Simulation summary

GaAlTeS in P3m1, no. 156 by PET-OMAD-S+D3(BJ) (machine-learned potential) -> volume of the unit cell 95.76 Å³, number of formula units Z 1
NaSbSe₂ in R3̄m, no. 166 by WC -> volume of the unit cell (hexagonal axes, 12 atoms) 310.2 Å³